First-principles data

Crystal, Symmetry, Method, Result
ScSi (scandium monosilicide), Fm-3m, DFT-r2SCAN, magnetic moment 0.00 μB/formula unit
Zr8Co3Pd, C222, DFT-r2SCAN, magnetic moment 0.00 μB per formula unit
Nb-Rh-Sn compound NbRhSn, P63/mmc, DFT-PBE, total magnetic moment 0.00 μB/formula unit
Sc3Ti2N5, R-3m, DFT-r2SCAN, total spin moment 0.00 μB per formula unit